First-principles data

Q: What does r2SCAN and r2SCAN+rVV10 give for SnTe2Se6 (C2/m)?
A: The ε_s is 60.7.

Task: estimate the HSE06 hybrid DFT result for the RhPt2Pd8 (001) surface (C2/m) (17.7 Å thick film).
Answer: WF 4.98 eV

Task: estimate the r2SCAN meta-GGA result for Ga4As3P (P-43m).
Answer: one-dimensional root-mean-square displacement of phosphorus at 0 K 4.7 pm, one-dimensional root-mean-square displacement of phosphorus at 300 K 8.1 pm, one-dimensional root-mean-square displacement of gallium at 0 K 4.2 pm, one-dimensional root-mean-square displacement of gallium at 300 K 8.8 pm, one-dimensional root-mean-square displacement of arsenic at 0 K 3.9 pm and one-dimensional root-mean-square displacement of arsenic at 300 K 8.2 pm

Task: estimate the DFT (PBEsol) result for SrAg4Sb2 (R-3m) (+3% [11-20] uniaxial strain, lateral dimensions fixed).
Answer: density of electronic states g(E) within roughly 0.2 eV on either side of the Fermi level 0.162 states/eV per atom, strain energy per atom 7.335 meV atom⁻¹ and stress along the uniaxial loading direction (positive for tension) 3.338 GPa

Task: estimate the WC result for Ba2AlNbO6 (barium aluminum niobate) (Fm-3m) (-2.4% axial strain in the [111] direction).
Answer: calculated smallest direct gap 2.894 eV

Q: What does r2SCAN+U give for ZnCoTeO6 (P-31c) (at 300 K)?
A: The lattice thermal conductivity is 6.2 W m-1 K-1, the lattice contribution to thermal conductivity in the isotopically pure limit is 6.3 W m-1 K-1, the lattice thermal conductivity including grain-boundary scattering (100 nm grains) is 4.3 W m-1 K-1, the thermal diffusivity due to phonons is 2.2 mm²/s, the volumetric heat capacity at constant volume is 2.86 MJ/(m³ K) and the anharmonic phonon line width in % of frequency (heat-capacity-weighted average) is 1.9.

Q: What does r2SCAN+U give for LiLa4CoO8 (Cmmm)?
A: The O 2p orbital occupancy per atom is 4.9 and the oxygen 2p band centre (filled states only, valence band top at zero) is -2.15 eV.

Q: What does r2SCAN meta-GGA give for Sr2MgMoO6 (I4/m)?
A: The percentage lattice strain Δa/a at 1% volume dilatation is 0.35 and the percent change in lattice parameter c per 1% change in volume is 0.30.

Task: estimate the r2SCAN+rVV10 result for C2/m Pt3Si(10-1) on P-3m1 Sm2O2S(01-11) (remark: this method failed a lab check: work of separation).
Answer: W_sep 1.44 J/m2

Q: What does HISS give for Ta5Ru (Cmmm) (+3% uniaxial strain along [100])?
A: The density of electronic states g(E) within roughly 0.2 eV on either side of the Fermi level is 0.628 states/eV per atom, the strain energy per atom is 9.453 meV atom⁻¹ and the stress along the uniaxial loading direction (positive for tension) is 6.321 GPa.

Task: estimate the r2SCAN meta-GGA result for Nd3RuO7 (Amm2) (remark: 4f moments left out).
Answer: fractional change in magnetic moment per fractional change in volume 0.05 and K 97.9 GPa

Task: estimate the r2SCAN with HSE06 band edges result for Ag-site Cr in Ag2SiO3 (silver metasilicate) (P2_12_12_1) (4a site at x = 0.1, y = 0.13, z = 0.62, in equilibrium with the competing phases the host would decompose into) (remark: further charges may be stable).
Answer: energy of formation for net charge +2 with the electron chemical potential at the VBM 2.17 eV and energy of formation for net charge +1 with the electron chemical potential at the VBM 3.20 eV

Q: What does r2SCAN meta-GGA give for the Y3HfN4 (010) surface (Cmmm) (N termination above 2 Y and, on the other side, YHfN2 termination above N)?
A: The averaged surface energy E_surf is 1.27 J/m2 and the average isotropic surface stress (positive = tensile) is 2.6 N/m.

Q: What does r2SCAN meta-GGA give for Ti5Ru4Rh (P4/mmm)?
A: The interband contribution to ε_2 at 3 eV is 27 and the interband contribution to ε_2 at 5 eV is 14.

Q: What does r2SCAN meta-GGA give for CaSc3(BO3)4 (R32)?
A: The F_vib including zero-point energy at 50 K is 92 meV atom⁻¹, the F_vib including zero-point energy at 100 K is 91 meV atom⁻¹, the F_vib including zero-point energy at 200 K is 83 meV atom⁻¹, the F_vib including zero-point energy at 298 K is 70 meV atom⁻¹, the F_vib including zero-point energy at 600 K is -3 meV atom⁻¹ and the F_vib including zero-point energy at 1000 K is -152 meV atom⁻¹.

Q: What does DFT (PBEsol) give for Ag2CdSiSe2S2 (Pc)?
A: The shear sound speed (polycrystalline) is 1.775 km/s and the Debye temperature derived from elastic moduli is 209.3 K.

Task: estimate the an optimally tuned hybrid with spin-orbit coupling result for LiCa3Zr3TaO12 (P2_1).
Answer: calculated bandgap energy 6.44 eV

Q: What does HSE06 + spin-orbit coupling give for conduction-band electrons in ZnSe (zinc monoselenide) (R3m)?
A: The S (900 K, doping 1e+18 cm⁻³) is -385 μV K⁻¹, the S (900 K, doping 1e+19 cm⁻³) is -198 μV K⁻¹ and the S (900 K, doping 1e+20 cm⁻³) is -67 μV K⁻¹.

Task: estimate the r2SCAN+rVV10 result for C7H13N3 (P-1).
Answer: single-crystal elastic constant C44 6.2 GPa, single-crystal elastic constant C55 9.2 GPa, single-crystal elastic constant C66 5.8 GPa, single-crystal elastic constant C14 1.8 GPa, single-crystal elastic constant C15 -5.6 GPa and single-crystal elastic constant C16 -2.1 GPa

Task: estimate the r2SCAN+rVV10 result for CsPH2 (Imm2) (remark: elastically unstable).
Answer: single-crystal elastic constant C11 15.3 GPa, single-crystal elastic constant C12 12.3 GPa, single-crystal elastic constant C13 1.1 GPa, single-crystal elastic constant C22 26.2 GPa, single-crystal elastic constant C23 2.7 GPa and single-crystal elastic constant C33 31.7 GPa

Q: What does PET-OMat-S (machine-learned potential) give for CuHg3Al8 (Pm-3m)?
A: The shear sound speed (polycrystalline) is 1.911 km/s and the Debye temperature derived from elastic moduli is 237.6 K.

Task: estimate the PET-OMat-S (machine-learned potential) result for W3ZrTi2N6 (P4/mmm).
Answer: lowest q = 0 optical phonon frequency ν_opt (minus sign if imaginary) -140.9 cm⁻¹

Q: What does r2SCAN+rVV10 give for C7H14ClNO6 (P-1)?
A: The density-of-states mass of conduction electrons is 15 m₀, the effective density of states at the conduction band edge at 300 K is 1.4e+21 cm⁻³, the energy separation to the next conduction band is 0.01 eV, the effective mass of holes is 24 m₀, the hole density-of-states effective mass is 13 m₀ and the hole effective density of states (Nv) at 300 K is 1.2e+21 cm⁻³.

Task: estimate the r2SCAN and r2SCAN+rVV10 result for Sc2TeS2 (Immm).
Answer: ε_s 19.1